DFT results

r2SCAN run on BaTi4O9 (space group Pmmn) finished: cell volume (Z = 2) = 348.9 Å³, volume per atom = 12.46 Å³
r2SCAN run on Zr2CuSi (space group P21/m) finished: conventional cell volume = 143.0 Å³, number of atoms in the cell = 8
PET-OMat-S (machine-learned potential) run on hexagonal AuLaGe (space group P63mc) finished: volume of the conventional unit cell = 144.2 Å³, number of atoms in the cell = 6, volume per atom = 24.04 Å³
r²SCAN+U run on triclinic MgCu3Si4O12 (space group P-1) finished: unit cell volume = 430.4 Å³, number of formula units Z = 2, volume per atom = 10.76 Å³
r2SCAN run on orthorhombic AuBaRbO2 (space group Cmcm) finished: conventional cell volume (20 atoms) = 435.2 Å³
PET-OMat-S (machine-learned potential) run on tetragonal Ni3ZnPtFe5 (space group P4mm) finished: unit-cell volume = 121.1 Å³, number of formula units Z = 1, volume per atom = 12.11 Å³
EAM (force field) run on D019 WCo3 (space group P63/mmc) finished: conventional cell volume = 97.14 Å³, number of formula units Z = 2
PBEsol run on tetragonal NiFe2Mn (space group P4mm) finished: volume of the unit cell = 44.26 Å³, number of formula units Z = 1
PET-OMat-S (machine-learned potential) run on cubic ZnCu2O4 (space group Fd-3m) finished: unit cell volume = 591.3 Å³, number of formula units Z = 8
r2SCAN run on Ba2EuO3 (space group P-3m1) finished: conventional cell volume = 115.6 Å³, number of atoms in the cell = 6
PET-MAD-S 1.6 (machine-learned potential) run on rhombohedral AlNb4C2 (space group R-3m) finished: unit-cell volume (hexagonal axes) = 303.2 Å³, number of atoms in the cell = 21
PBEsol run on monoclinic RuKO3 (space group P21/c) (remark: doubtful: the cell isn't fully relaxed) finished: unit cell volume = 392.6 Å³, number of atoms in the cell = 20
PBEsol run on Ti3B2Si (space group P63/mmc) finished: cell volume V = 154.3 Å³, number of formula units Z = 2
r2SCAN run on SrCu4As2 (space group R-3m) finished: conventional cell volume (hexagonal axes, 21 atoms) = 352.8 Å³
MS-B86bl run on AlGa2Ge (space group P4/mmm) finished: cell volume V (4 atoms) = 70.79 Å³
r2SCAN run on Au12Ge (space group Im-3) finished: unit cell volume = 465.1 Å³, number of atoms in the cell = 26, volume per atom = 17.89 Å³